Simulation summary

K2MgGeSe4, (100) film, about 12 Å thick (on the ordered crystal's own axes), with S for the outermost Se; DFT-HSE06; calculated energy gap 3.37 eV
ordered YSe₀.₅S₀.₅ [No. 160]; rMS-RPBEl; calculated energy gap 0.00 eV